{"compound": "Ni3PdPt2Si3", "space_group": "Amm2", "method": "DFT (PBE)", "unit cell volume [Å³]": 238.7, "number of atoms in the cell": 18}